DFT results

## Li2MnO2F (Cc, #9)
MACE-MPA-0 (machine-learned potential) results
unit cell volume: 226.5 Å³
number of formula units Z: 4
volume per atom: 9.438 Å³

## C7H3F2N (P21/m)
PET-OMAD-S+D3(BJ) (machine-learned potential) results
unit cell volume (Z = 2): 293.0 Å³

## AlOF (Pmmn)
r2SCAN+rVV10 results
unit cell volume (6 atoms): 58.38 Å³
volume per atom: 9.730 Å³

## La2Ni4GeSb3 (P-4m2)
SevenNet-0 (machine-learned potential) results
unit cell volume: 196.2 Å³
number of atoms in the cell: 10

## TaBeB (P63/mmc, #194)
DFT-r2SCAN results
unit cell volume: 59.22 Å³
number of formula units Z: 2

## SiO2 (I-43m)
r2SCAN+rVV10 results
unit cell volume (36 atoms): 660.6 Å³

## NbVS3 (P-1, #2)
r2SCAN+rVV10 results
unit cell volume: 353.6 Å³
number of atoms in the cell: 20

## GaAlP2 (P-4m2, #115)
PET-OMat-S (machine-learned potential) results
unit cell volume: 83.52 Å³
number of formula units Z: 1

## ordered Sc0.5In0.5N (Pmmn, #59)
PET-OMAD-S (machine-learned potential) results
unit cell volume (8 atoms): 94.79 Å³

## MgNb2Pt9 (P4/mmm, #123)
HISS results
unit cell volume: 183.4 Å³
number of formula units Z: 1

## MnWF6 (R-3, #148)
PET-OMat-S (machine-learned potential) results
unit cell volume (hexagonal axes, Z = 3): 400.4 Å³

## RhPt2Cu (R-3m, #166)
DFT-r2SCAN results
unit cell volume (hexagonal axes): 337.9 Å³
number of formula units Z: 6

## BaPbHf2O6 (Pmm2, #25)
DFT-PBEsol results
unit cell volume (Z = 1): 141.6 Å³
volume per atom: 14.16 Å³

## KCO3 (P21212, #18)
DFT-r2SCAN results
unit cell volume: 288.8 Å³
number of atoms in the cell: 20

## Ca2Mg3InZn6 (I4mm)
DFT-r2SCAN results
unit cell volume: 475.7 Å³
number of formula units Z: 2

## FeCoSb (F-43m)
DFT-r2SCAN results
unit cell volume (Z = 4): 192.7 Å³

## AgCuCdInS4 (I-4, #82)
DFT-r2SCAN results
unit cell volume (16 atoms): 362.2 Å³

## MnPu2N3 (Immm, #71)
DFT-r2SCAN results
unit cell volume (Z = 2): 158.2 Å³
volume per atom: 13.18 Å³

## K6Na6BiAs3 (Cm, #8)
DFT-PBEsol results
unit cell volume (32 atoms): 1014 Å³
volume per atom: 31.70 Å³

## pyrochlore Y2V2O7
r2SCAN+U results
unit cell volume: 1001 Å³
number of formula units Z: 8

## Bi2Ni2S5 (C2/m)
r2SCAN+rVV10 results
unit cell volume (Z = 8): 1446 Å³

## Pd3B (Imm2)
DFT-r2SCAN results
unit cell volume: 104.8 Å³
number of formula units Z: 2
volume per atom: 13.10 Å³

## Hg2SnSiAs4 (I-42m)
DFT-r2SCAN results
unit cell volume: 421.2 Å³
number of atoms in the cell: 16

## GaAl2As3 (Immm, #71)
DFT (LDA) results
unit cell volume (Z = 2): 215.8 Å³
volume per atom: 17.99 Å³